Simulation summary

Within MACE-MPA-0 (machine-learned potential), PdPtYZr (F-43m, No. 216) is found to have a unit cell volume (16 atoms) of 322.4 Å³.
F$_8$InNa$_5$ (I-4, No. 82) was studied in GGA-PBEsol, where its unit-cell volume equals 327.8 Å³ and its number of atoms in the cell equals 28.
AuSbAs (P213) was studied in PET-OMat-S (machine-learned potential), where its cell volume (12 atoms) equals 279.8 Å³.
Mg$_6$PSb$_3$ (Ia-3, No. 206) was studied in r²SCAN+rVV10, where its cell volume equals 2170 Å³, its number of formula units Z equals 8 and its volume per atom equals 27.12 Å³.
Within r²SCAN, BaFe2H6 (P6/mmm) is found to have a unit cell volume (9 atoms) of 92.70 Å³.
Hf$_2$N (P-3m1, No. 164) was studied in MACE-MPA-0 (machine-learned potential), where its volume of the unit cell (3 atoms) equals 46.77 Å³.
Cr$_6$LiO$_{13}$Ti$_2$ (R-3, No. 148) was studied in PBE+U, where its volume of the conventional unit cell (hexagonal axes, Z = 3) equals 749.1 Å³.
BiGeS$_4$Sb (R3m, No. 160) was studied in rev-vdW-DF2, where its unit cell volume (hexagonal axes, Z = 3) equals 479.3 Å³ and its volume per atom equals 22.82 Å³.
CsHg$_4$Na$_6$ (P4/mmm, No. 123) was studied in r²SCAN, where its cell volume V (Z = 1) equals 412.0 Å³.
Within rev-vdW-DF2, SnNS3 (R-3) is found to have a unit-cell volume (hexagonal axes, 30 atoms) of 596.4 Å³ and a volume per atom of 19.88 Å³.
Zn2GeSe4 (I-42m) was studied in r²SCAN+rVV10, where its unit cell volume (Z = 2) equals 336.3 Å³.
Within MACE-MPA-0 (machine-learned potential), GdYbAl2O6 (P-3m1) is found to have a unit cell volume (Z = 1) of 122.3 Å³.
MoNb$_2$O$_6$ (P-42$_1$m, No. 113) was studied in r²SCAN, where its unit cell volume equals 210.2 Å³ and its number of formula units Z equals 2.
AgBiO2 (P63/mmc) was studied in PBE+D3, where its unit cell volume equals 152.4 Å³, its number of atoms in the cell equals 8 and its volume per atom equals 19.05 Å³.
CCaV (P1, No. 1) was studied in r²SCAN, where its cell volume (Z = 24) equals 1506 Å³.
MgP$_2$Pb (I-42d, No. 122) was studied in LDA, where its unit cell volume equals 407.1 Å³ and its number of atoms in the cell equals 16.
CoPdSi2Ge2 (R-3m) was studied in GGA-PBE, where its unit cell volume (hexagonal axes) equals 284.1 Å³ and its number of atoms in the cell equals 18.
As$_2$Ca$_2$O$_7$ (P2$_1$, No. 4) was studied in r²SCAN, where its cell volume (Z = 2) equals 313.9 Å³.
Within r²SCAN, As$_2$B$_2$BaO$_7$ (R32, No. 155) is found to have a unit cell volume (hexagonal axes) of 461.9 Å³ and a number of formula units Z of 3.
MnCoNi4 (Pmmm) was studied in r²SCAN (remark: doubtful), where its volume of the conventional unit cell equals 66.40 Å³, its number of formula units Z equals 1 and its volume per atom equals 11.07 Å³.
ScPtRhIn (F-43m) was studied in MACE-MPA-0 (machine-learned potential), where its volume of the conventional unit cell (Z = 4) equals 277.2 Å³.
BaHfO$_6$SrZr (F-43m, No. 216) was studied in GGA-PBE, where its cell volume V equals 588.7 Å³ and its number of atoms in the cell equals 40.
HgS$_2$TeZn$_2$ (P3m1, No. 156) was studied in GGA-PBEsol, where its volume of the conventional unit cell equals 142.8 Å³, its number of atoms in the cell equals 6 and its volume per atom equals 23.80 Å³.
chalcopyrite AgGaS2 (I-42d) was studied in PET-OMAD-S (machine-learned potential), where its cell volume equals 335.4 Å³, its number of formula units Z equals 4 and its volume per atom equals 20.96 Å³.
AuO$_{32}$Ti$_{15}$ (P-1, No. 2) was studied in r²SCAN, where its volume of the conventional unit cell equals 505.0 Å³ and its number of atoms in the cell equals 48.
Within r²SCAN+rVV10, F$_6$Li$_3$Tl (R3, No. 146) is found to have a volume of the conventional unit cell (hexagonal axes) of 318.6 Å³ and a number of formula units Z of 3.
AuPt (Pm-3m, No. 221) was studied in BEEF-vdW, where its volume of the conventional unit cell equals 34.52 Å³, its number of formula units Z equals 1 and its volume per atom equals 17.26 Å³.
SScSeY (P3m1, No. 156) was studied in GGA-PBE, where its cell volume V (Z = 1) equals 84.80 Å³.
Within MACE-MPA-0+D3(BJ) (machine-learned potential), AlCu$_2$InO$_4$ (P-3m1, No. 164) is found to have a unit-cell volume of 95.58 Å³, a number of formula units Z of 1 and a volume per atom of 11.95 Å³.
Within r²SCAN, Co$_3$WZr$_2$ (R-3m, No. 166) is found to have a volume of the conventional unit cell (hexagonal axes) of 271.3 Å³, a number of formula units Z of 3 and a volume per atom of 15.07 Å³.
Within revTPSS, MoO$_5$V (P4/n, No. 85) is found to have a unit cell volume (14 atoms) of 195.6 Å³.
Within SevenNet-0 (machine-learned potential), Fe$_6$LiP$_4$ (P-6m2, No. 187) is found to have a volume of the conventional unit cell of 122.3 Å³ and a number of formula units Z of 1.